CsCl-type YIn was studied in DFT (PBEsol), where its total magnetic moment per formula unit equals 0.00 μB.
Sr$_2$CoUO$_6$ [P2$_1$/c, No. 14] was studied in r2SCAN+U, where its total magnetic moment equals 0.00 μB/formula unit.
Within r2SCAN+rVV10, KAg$_3$S$_2$ [C2/m, No. 12] is found to have a total magnetic moment per formula unit of 0.00 μB.
Within DFT (PBE), BeAl$_2$Se$_4$ [I$\bar{4}$, No. 82] is found to have a magnetic moment of 0.00 μB per formula unit.
Within DFT (r2SCAN), Zr$_3$C$_2$Sb$_2$ [P$\bar{3}$m1, No. 164] is found to have a net magnetisation of 0.00 μB per formula unit.
Sc$_3$CoMn$_2$ [P4/mmm, No. 123] was studied in DFT (r2SCAN) (remark: another spin order may be lower), where its total spin moment per formula unit equals 5.97 μB.
MgNi3Rh3P4 [P-6m2] was studied in DFT (PBEsol), where its total spin moment per formula unit equals 0.00 μB.
Cs$_2$Li$_4$Se$_2$S [I4/mmm, No. 139] was studied in hybrid DFT (HSE06), where its total spin moment per formula unit equals 0.00 μB.
Within r2SCAN+U, Sr$_2$Ti$_2$AsF$_5$ [P4/nmm, No. 129] is found to have a total magnetic moment per formula unit of 0.00 μB.
Within vdW-DF3-opt2, GdC$_2$ [I4/mmm, No. 139] (remark: in its own antiferromagnetic order) is found to have a total spin moment of 0.00 μB per formula unit.
Os$_2$MoAl [Fm$\bar{3}$m, No. 225] was studied in DFT (r2SCAN), where its total magnetic moment per formula unit equals 0.00 μB.
Within DFT (PBEsol), Ta$_4$Co$_3$Ir$_3$Al$_6$ [Fmm2, No. 42] (remark: another spin order may be lower) is found to have a total magnetic moment of 1.09 μB per formula unit.